First-principles data

PBEsol gives PdRu3 (Imm2) a unit cell volume of 108.8 Å³ and a number of atoms in the cell of 8.
r2SCAN+rVV10 predicts that RaSnCl6 (R-3) has a cell volume V (hexagonal axes) of 632.4 Å³ and a number of atoms in the cell of 24.
r2SCAN+rVV10 gives Sb2Se2S (P-3m1) a unit cell volume (5 atoms) of 132.8 Å³.
r2SCAN gives LiFe6Ge6 (P6/mmm) a cell volume of 530.4 Å³ and a number of formula units Z of 3.
PET-OMat-S (machine-learned potential) predicts that CeNiPdAl3 (P6_3/mmc) has a cell volume of 207.2 Å³ and a number of atoms in the cell of 12.
r2SCAN predicts that MnV2 (I4_1/amd) (remark: doubtful) has a cell volume of 165.1 Å³ and a number of formula units Z of 4.
r2SCAN predicts that PbErCuSe3 (Pnma) has a cell volume V of 573.4 Å³ and a number of atoms in the cell of 24.
PET-OMat-S (machine-learned potential) predicts that AlCo2Ga (Fm-3m) has a unit cell volume of 188.1 Å³, a number of formula units Z of 4 and a volume per atom of 11.76 Å³.